Simulation summary

crystal	space group	method	remark	total magnetic moment per formula unit [μB]
Zr₃Co₆Al₂In	Immm	HISS	another spin order may be lower	9.50